La3IrGa (P-1) by r2SCAN -> Vzz(Ga) -3.32 ×10²¹ V/m², asymmetry parameter of the electric field gradient at Ga 0.22, Ga quadrupolar coupling constant CQ (absolute value) 13.7 MHz, maximum gallium nuclear quadrupole resonance (NQR) frequency 6.92 MHz
HfTeS (P3m1) by r2SCAN+rVV10 -> Vzz(S) -0.15 ×10²¹ V/m², asymmetry parameter of the electric field gradient at S 0.00, S quadrupolar coupling constant CQ (absolute value) 0.250 MHz, maximum sulfur nuclear quadrupole resonance (NQR) frequency 0.125 MHz
Sc8NiIn3 (P63mc) by r2SCAN -> Vzz(Ni) 2.28 ×10²¹ V/m², asymmetry parameter of the electric field gradient at Ni 0.01, Ni quadrupolar coupling constant CQ (absolute value) 8.92 MHz, maximum nickel nuclear quadrupole resonance (NQR) frequency 4.46 MHz, Vzz(In) 4.74 ×10²¹ V/m², asymmetry parameter of the electric field gradient at In 0.92
Li2AlB5O10 (P21/c) by r2SCAN -> Vzz(Al) -1.00 ×10²¹ V/m², asymmetry parameter of the electric field gradient at Al 0.35, Al quadrupolar coupling constant CQ (absolute value) 3.53 MHz, maximum aluminum nuclear quadrupole resonance (NQR) frequency 1.04 MHz
C16H16NOP (P21) by r2SCAN+rVV10 -> Vzz(P) -8.22 ×10²¹ V/m², asymmetry parameter of the electric field gradient at P 0.79, Vzz(O) 17.2 ×10²¹ V/m², asymmetry parameter of the electric field gradient at O 0.73, O quadrupolar coupling constant CQ (absolute value) 10.6 MHz, maximum oxygen nuclear quadrupole resonance (NQR) frequency 2.94 MHz
Na2BiAtO6 (P21/c) by r2SCAN -> Vzz(Na) -0.85 ×10²¹ V/m², asymmetry parameter of the electric field gradient at Na 0.19, Na quadrupolar coupling constant CQ (absolute value) 2.14 MHz, maximum sodium nuclear quadrupole resonance (NQR) frequency 1.07 MHz, Vzz(Bi) 4.16 ×10²¹ V/m², asymmetry parameter of the electric field gradient at Bi 0.98
SrCaGa2Si2 (P63/mmc) by r2SCAN -> Vzz(Sr) 1.47 ×10²¹ V/m², asymmetry parameter of the electric field gradient at Sr 0.00, Sr quadrupolar coupling constant CQ (absolute value) 10.9 MHz, maximum strontium nuclear quadrupole resonance (NQR) frequency 1.81 MHz, Vzz(Ca) 0.74 ×10²¹ V/m², asymmetry parameter of the electric field gradient at Ca 0.00
Ca3Ni2P3 (Cmcm) by r2SCAN -> Vzz(Ni) 2.91 ×10²¹ V/m², asymmetry parameter of the electric field gradient at Ni 0.61, Ni quadrupolar coupling constant CQ (absolute value) 11.4 MHz, maximum nickel nuclear quadrupole resonance (NQR) frequency 6.04 MHz
Pd3Au2Bi (Cmmm) by r2SCAN -> Vzz(Bi) -24.3 ×10²¹ V/m², asymmetry parameter of the electric field gradient at Bi 0.21, Bi quadrupolar coupling constant CQ (absolute value) 248 MHz, maximum bismuth nuclear quadrupole resonance (NQR) frequency 41.2 MHz
LiAgPbI4 (Imma) by r2SCAN+rVV10 -> Vzz(Li) 0.035 ×10²¹ V/m², asymmetry parameter of the electric field gradient at Li 0.25, Li quadrupolar coupling constant CQ (absolute value) 0.034 MHz, maximum lithium nuclear quadrupole resonance (NQR) frequency 0.017 MHz, Vzz(Ag) -4.47 ×10²¹ V/m², asymmetry parameter of the electric field gradient at Ag 0.64
Tl3BiSc2Se6 (C2/m) by r2SCAN+rVV10 -> Vzz(Bi) -8.02 ×10²¹ V/m², asymmetry parameter of the electric field gradient at Bi 0.24, Bi quadrupolar coupling constant CQ (absolute value) 81.8 MHz, maximum bismuth nuclear quadrupole resonance (NQR) frequency 13.6 MHz, Vzz(Sc) 0.198 ×10²¹ V/m², asymmetry parameter of the electric field gradient at Sc 0.46
Y2GaAl (P21/m) by r2SCAN -> Vzz(Ga) -0.89 ×10²¹ V/m², asymmetry parameter of the electric field gradient at Ga 0.74, Ga quadrupolar coupling constant CQ (absolute value) 3.67 MHz, maximum gallium nuclear quadrupole resonance (NQR) frequency 1.99 MHz, Vzz(Al) 1.12 ×10²¹ V/m², asymmetry parameter of the electric field gradient at Al 0.54
CaAu4As (F-43m) by r2SCAN -> Vzz(Ca) 0.00 ×10²¹ V/m², Vzz(As) 0.00 ×10²¹ V/m²
Ti3Mn3GeSi2 (P-62m) by r2SCAN -> Vzz(Si) 0.47 ×10²¹ V/m², asymmetry parameter of the electric field gradient at Si 0.00
AgZrSnS4 (Imma) by r2SCAN -> Vzz(Sn) -1.76 ×10²¹ V/m², asymmetry parameter of the electric field gradient at Sn 0.48
Pt4AuP (C2/c) by r2SCAN -> Vzz(P) 3.28 ×10²¹ V/m², asymmetry parameter of the electric field gradient at P 0.50
TiMn6Al5 (Immm) by r2SCAN -> Vzz(Ti) 0.23 ×10²¹ V/m², asymmetry parameter of the electric field gradient at Ti 0.24, Ti quadrupolar coupling constant CQ (absolute value) 1.37 MHz, maximum titanium nuclear quadrupole resonance (NQR) frequency 0.292 MHz
CuZrNS (R-3m) by r2SCAN -> Vzz(S) 4.03 ×10²¹ V/m², asymmetry parameter of the electric field gradient at S 0.00, S quadrupolar coupling constant CQ (absolute value) 6.76 MHz, maximum sulfur nuclear quadrupole resonance (NQR) frequency 3.38 MHz
Y2ZrTe4 (C2/m) by r2SCAN+rVV10 -> Vzz(Y) -4.23 ×10²¹ V/m², asymmetry parameter of the electric field gradient at Y 0.05, Vzz(Zr) -9.08 ×10²¹ V/m², asymmetry parameter of the electric field gradient at Zr 0.61, Zr quadrupolar coupling constant CQ (absolute value) 38.6 MHz, maximum zirconium nuclear quadrupole resonance (NQR) frequency 10.9 MHz
Mg3Ir2P2 (Cmcm) by r2SCAN -> Vzz(P) 5.37 ×10²¹ V/m², asymmetry parameter of the electric field gradient at P 0.04
Sc4Mg3Fe (P4/mmm) by r2SCAN -> Vzz(Fe) 1.61 ×10²¹ V/m², asymmetry parameter of the electric field gradient at Fe 0.00
BaSr2MnCl8 (P2/m) by r2SCAN+U+rVV10 -> Vzz(Ba) 10.2 ×10²¹ V/m², asymmetry parameter of the electric field gradient at Ba 0.39, Ba quadrupolar coupling constant CQ (absolute value) 58.2 MHz, maximum barium nuclear quadrupole resonance (NQR) frequency 29.8 MHz, Vzz(Sr) 3.20 ×10²¹ V/m², asymmetry parameter of the electric field gradient at Sr 0.06
Mg2RhSi2 (C2/m) by r2SCAN -> Vzz(Rh) -6.97 ×10²¹ V/m², asymmetry parameter of the electric field gradient at Rh 0.15
Na3RhPu3S8 (R-3m) by r2SCAN -> Vzz(Na) -0.39 ×10²¹ V/m², asymmetry parameter of the electric field gradient at Na 0.70, Na quadrupolar coupling constant CQ (absolute value) 0.980 MHz, maximum sodium nuclear quadrupole resonance (NQR) frequency 0.529 MHz, Vzz(Rh) -3.84 ×10²¹ V/m², asymmetry parameter of the electric field gradient at Rh 0.00